{"formula": "NaVO2(IO3)2·H2O", "sg": "P21", "xc": "r²SCAN+rVV10 shifted to the HSE06 gap", "refractive index at long wavelengths": 1.98, "electronic permittivity": 3.93, "refractive index at 589 nm": 2.04, "birefringence at long wavelengths": 0.126, "birefringence at 589 nm": 0.142, "Abbe number": 24}
{"formula": "F4PdZn", "sg": "C2/c", "xc": "r²SCAN shifted to the HSE06 gap", "refractive index at long wavelengths": 1.66, "electronic permittivity": 2.77, "refractive index at 589 nm": 1.69, "birefringence at long wavelengths": 0.036, "birefringence at 589 nm": 0.043, "Abbe number": 30}